DFT results

At the r²SCAN level, Ba8Au5Ge in I-4 shows an energy above the ground-state hull of 39 meV/atom, an E_coh per atom of 3.33 eV/atom, an electronic DOS g(E_F) of 0.74 per eV per atom, an unrenormalised electronic heat capacity coefficient of 24.5 mJ/(mol K²), a calculated density of 6.98 g/cc and a formation energy E_f calculated with spin–orbit coupling (SOC) of -0.668 eV/atom.
At the r²SCAN level, Mn3RuIr12 in P4/mmm shows an energy above the ground-state hull of 10 meV/atom, an E_coh per atom of 6.53 eV/atom, an electronic DOS g(E_F) of 0.80 per eV per atom, an unrenormalised electronic heat capacity coefficient of 30.1 mJ/(mol K²), a calculated density of 19.12 g/cc and a formation energy E_f calculated with spin–orbit coupling (SOC) of -0.197 eV/atom.
At the r2SCAN+rVV10 level, non-crystalline Sn0.52Ga0.29Mg0.19Ox (remark: a learned potential made the glass) shows a S_vib at T = 300 K of 2.27 k_B per atom and a zero point energy E_ZP of 69.9 meV/atom.
According to a learned potential, harmonic, at constant volume, on a structure that the potential relaxed and DFT didn't, Co2BeAl4 in Cmmm has a harmonic vibrational heat capacity at T = 298 K using a machine-learning force field (MLFF) of 148.4 J/(mol K).
At the r²SCAN level, Zr6Ni16Al7 in Fm-3m shows an energy above the ground-state hull of 0.0 meV/atom, an E_coh per atom of 5.23 eV/atom, an electronic DOS g(E_F) of 0.71 per eV per atom, an unrenormalised electronic heat capacity coefficient of 48.1 mJ/(mol K²) and a calculated density of 7.11 g/cc.
At the r²SCAN level, Mg3Ni in P42/mnm shows an energy above the ground-state hull of 36 meV/atom, an E_coh per atom of 2.50 eV/atom, an electronic DOS g(E_F) of 0.56 per eV per atom, an unrenormalised electronic heat capacity coefficient of 5.24 mJ/(mol K²) and a calculated density of 2.79 g/cc.
At the r²SCAN level, Y3SbO3 in C2/m shows a C_v(50 K) of 37.1 J/(mol K), a C_v(100 K) of 81.9 J/(mol K), a C_v(200 K) of 130.9 J/(mol K), a C_v(298 K) of 150.5 J/(mol K), a C_v(600 K) of 168.0 J/(mol K) and a C_v(1000 K) of 172.2 J/(mol K).
According to a learned potential, harmonic, at constant volume, without any electrons' part, on a structure that the potential relaxed and DFT didn't, ScInO3 in P6_3cm has a harmonic vibrational heat capacity at T = 298 K using a machine-learning force field (MLFF) of 96.0 J/(mol K).
At the r²SCAN level, a-Mo0.55B0.17Ni0.17Co0.11 (remark: a learned potential made the glass) shows a S_vib at T = 300 K of 3.36 k_B per atom and a zero point energy E_ZP of 44.1 meV/atom.
At the PBEsol+DMFT level, Ni6Au3ZnCu2 in C2/m shows a Sommerfeld constant of 82.60 mJ/(mol K²).
According to r2SCAN+rVV10, La6GeP2S3 in C2/m has an energy above the ground-state hull of 11 meV/atom, an E_coh per atom of 5.86 eV/atom, an electronic DOS g(E_F) of 0.32 per eV per atom, an unrenormalised electronic heat capacity coefficient of 9.0 mJ/(mol K²) and a calculated density of 5.44 g/cc.
At the r²SCAN level, HfZr2Rh4As4 in Pm shows an energy above the ground-state hull of 89 meV/atom, an E_coh per atom of 5.57 eV/atom, an electronic DOS g(E_F) of 0.64 per eV per atom, an unrenormalised electronic heat capacity coefficient of 16.6 mJ/(mol K²), a calculated density of 9.29 g/cc and a formation energy E_f calculated with spin–orbit coupling (SOC) of -0.937 eV/atom.